{"compound": "CoPd2F6", "space_group": "P42/mnm", "method": "r²SCAN+U", "maximum altermagnetic spin splitting [eV]": 0.20, "mean altermagnetic spin-splitting energy ⟨ΔE⟩ [eV]": 0.036, "stabilization energy of the best altermagnetic state over the best non-altermagnetic state [meV per magnetic atom]": 10.6}
{"compound": "orthorhombic Cu₂As₂O₇", "space_group": "Fdd2", "method": "r²SCAN+U", "maximum altermagnetic spin splitting [eV]": 0.12, "mean altermagnetic spin-splitting energy ⟨ΔE⟩ [eV]": 0.018, "stabilization energy of the best altermagnetic state over the best non-altermagnetic state [meV per magnetic atom]": 0.0}